{"compound": "sodium cadmium selenide (Na2CdSe2)", "space_group": "No. 45", "method": "HSE06", "total spin moment [μB per formula unit]": 0.00}